| Formula | Symmetry | Case | Functional | Remark | Result |
|---|---|---|---|---|---|
| calcium cadmium arsenide (Ca₂CdAs₂) | Cmc2₁ | n-type carriers | r2SCAN + spin-orbit coupling | - | Seebeck coefficient at 600 K and a carrier concentration of 1e+18 cm⁻³ -507 μV K⁻¹; Seebeck coefficient at 600 K and a carrier concentration of 1e+19 cm⁻³ -321 μV K⁻¹; Seebeck coefficient at 600 K and a carrier concentration of 1e+20 cm⁻³ -176 μV K⁻¹; Seebeck coefficient at 600 K and a carrier concentration of 1e+21 cm⁻³ -73 μV K⁻¹ |
| PdPS (palladium phosphide sulfide) | Pbcn | positive charge carriers (holes) | HSE06 + spin-orbit coupling | - | Seebeck coefficient at 600 K and a carrier concentration of 1e+18 cm⁻³ 779 μV K⁻¹; Seebeck coefficient at 600 K and a carrier concentration of 1e+19 cm⁻³ 581 μV K⁻¹; Seebeck coefficient at 600 K and a carrier concentration of 1e+20 cm⁻³ 382 μV K⁻¹; Seebeck coefficient at 600 K and a carrier concentration of 1e+21 cm⁻³ 181 μV K⁻¹ |
| LiBa4CuO4(CO3)2 | I-42m | holes | r2SCAN + spin-orbit coupling | The undoped crystal's own electrons and holes change the coefficient by 10 μV/K or more up to 10¹⁸ per cm³ at 900 K, and the second set's often at heavier doping and lower temperature too. Those values hang on the gap, and on giving electrons and holes the same relaxation time. r2SCAN usually makes a gap too narrow. HSE06 gives these bands a gap of 2.69 eV | Seebeck coefficient at 600 K and a carrier concentration of 1e+18 cm⁻³ 686 μV K⁻¹; Seebeck coefficient at 600 K and a carrier concentration of 1e+19 cm⁻³ 488 μV K⁻¹; Seebeck coefficient at 600 K and a carrier concentration of 1e+20 cm⁻³ 290 μV K⁻¹; Seebeck coefficient at 600 K and a carrier concentration of 1e+21 cm⁻³ 99 μV K⁻¹ |
| BiSb3S6 | P21/m | holes | r2SCAN + spin-orbit coupling | The undoped crystal's own electrons and holes change the coefficient by 10 μV/K or more up to 10¹⁹ per cm³ at 900 K, and the second set's often at heavier doping and lower temperature too. Those values hang on the gap, and on giving electrons and holes the same relaxation time. r2SCAN usually makes a gap too narrow. HSE06 gives these bands a gap of 1.24 eV | Seebeck coefficient at 600 K and a carrier concentration of 1e+18 cm⁻³ 658 μV K⁻¹; Seebeck coefficient at 600 K and a carrier concentration of 1e+19 cm⁻³ 462 μV K⁻¹; Seebeck coefficient at 600 K and a carrier concentration of 1e+20 cm⁻³ 263 μV K⁻¹; Seebeck coefficient at 600 K and a carrier concentration of 1e+21 cm⁻³ 65 μV K⁻¹ |
| SrCaZnSbP | Cmc21 | holes | r2SCAN + spin-orbit coupling | The undoped crystal's own electrons and holes change the coefficient by 10 μV/K or more up to 10¹⁸ per cm³ at 600 K and up to 10¹⁹ at 900 K, and the second set's often at heavier doping and lower temperature too. Those values hang on the gap, and on giving electrons and holes the same relaxation time. r2SCAN usually makes a gap too narrow. HSE06 gives these bands a gap of 0.61 eV | Seebeck coefficient at 600 K and a carrier concentration of 1e+18 cm⁻³ 231 μV K⁻¹; Seebeck coefficient at 600 K and a carrier concentration of 1e+19 cm⁻³ 238 μV K⁻¹; Seebeck coefficient at 600 K and a carrier concentration of 1e+20 cm⁻³ 94 μV K⁻¹ |
| TlInS2 | R-3m | holes | r2SCAN + spin-orbit coupling | The undoped crystal's own electrons and holes change the coefficient by 10 μV/K or more up to 10¹⁸ per cm³ at 900 K, and the second set's often at heavier doping and lower temperature too. Those values hang on the gap, and on giving electrons and holes the same relaxation time. r2SCAN usually makes a gap too narrow. HSE06 gives these bands a gap of 1.21 eV | Seebeck coefficient at 600 K and a carrier concentration of 1e+18 cm⁻³ 546 μV K⁻¹; Seebeck coefficient at 600 K and a carrier concentration of 1e+19 cm⁻³ 349 μV K⁻¹; Seebeck coefficient at 600 K and a carrier concentration of 1e+20 cm⁻³ 162 μV K⁻¹; Seebeck coefficient at 600 K and a carrier concentration of 1e+21 cm⁻³ 57 μV K⁻¹ |
| ordered CdTe₀.₂₅Se₀.₅S₀.₂₅ | I-42m | n-type carriers | HSE06 + spin-orbit coupling | - | Seebeck coefficient at 600 K and a carrier concentration of 1e+18 cm⁻³ -316 μV K⁻¹; Seebeck coefficient at 600 K and a carrier concentration of 1e+19 cm⁻³ -140 μV K⁻¹; Seebeck coefficient at 600 K and a carrier concentration of 1e+20 cm⁻³ -43 μV K⁻¹ |
| indium tin fluoride (InSnF₃) | Cm | positive charge carriers (holes) | r2SCAN + spin-orbit coupling | - | Seebeck coefficient at 600 K and a carrier concentration of 1e+18 cm⁻³ 570 μV K⁻¹; Seebeck coefficient at 600 K and a carrier concentration of 1e+19 cm⁻³ 373 μV K⁻¹; Seebeck coefficient at 600 K and a carrier concentration of 1e+20 cm⁻³ 186 μV K⁻¹; Seebeck coefficient at 600 K and a carrier concentration of 1e+21 cm⁻³ 59 μV K⁻¹ |
| Ca4Hf4O11 | Pm | electrons | r2SCAN + spin-orbit coupling | The undoped crystal's own electrons and holes change the coefficient by 10 μV/K or more up to 10¹⁸ per cm³ at 900 K, and the second set's often at heavier doping and lower temperature too. Those values hang on the gap, and on giving electrons and holes the same relaxation time. r2SCAN usually makes a gap too narrow. HSE06 gives these bands a gap of 1.52 eV | Seebeck coefficient at 600 K and a carrier concentration of 1e+18 cm⁻³ -606 μV K⁻¹; Seebeck coefficient at 600 K and a carrier concentration of 1e+19 cm⁻³ -409 μV K⁻¹; Seebeck coefficient at 600 K and a carrier concentration of 1e+20 cm⁻³ -221 μV K⁻¹; Seebeck coefficient at 600 K and a carrier concentration of 1e+21 cm⁻³ -89 μV K⁻¹ |
| NaLiSi2O5·2H2O | C2/c | holes | HSE06 + spin-orbit coupling | - | Seebeck coefficient at 600 K and a carrier concentration of 1e+18 cm⁻³ 800 μV K⁻¹; Seebeck coefficient at 600 K and a carrier concentration of 1e+19 cm⁻³ 601 μV K⁻¹; Seebeck coefficient at 600 K and a carrier concentration of 1e+20 cm⁻³ 403 μV K⁻¹; Seebeck coefficient at 600 K and a carrier concentration of 1e+21 cm⁻³ 205 μV K⁻¹ |
| Ag2CuPS4 | I-4 | electrons | r2SCAN + spin-orbit coupling | - | Seebeck coefficient at 600 K and a carrier concentration of 1e+18 cm⁻³ -403 μV K⁻¹; Seebeck coefficient at 600 K and a carrier concentration of 1e+19 cm⁻³ -215 μV K⁻¹; Seebeck coefficient at 600 K and a carrier concentration of 1e+20 cm⁻³ -90 μV K⁻¹; Seebeck coefficient at 600 K and a carrier concentration of 1e+21 cm⁻³ -86 μV K⁻¹ |
| AgCu(BF₄)₂ | P-3m1 | positive charge carriers (holes) | r2SCAN + spin-orbit coupling | The undoped crystal's own electrons and holes change the coefficient by 10 μV/K or more up to 10¹⁹ per cm³ at 600 K and up to 10²⁰ at 900 K, and the second set's often at heavier doping and lower temperature too. Those values, of which some even have their sign reversed, hang on the gap, and on giving electrons and holes the same relaxation time. r2SCAN usually makes a gap too narrow. HSE06 gives these bands a gap of 3.28 eV; The holes are so heavy that they may hop rather than move in bands, which the calculation assumes | Seebeck coefficient at 600 K and a carrier concentration of 1e+19 cm⁻³ 658 μV K⁻¹; Seebeck coefficient at 600 K and a carrier concentration of 1e+20 cm⁻³ 477 μV K⁻¹; Seebeck coefficient at 600 K and a carrier concentration of 1e+21 cm⁻³ 276 μV K⁻¹ |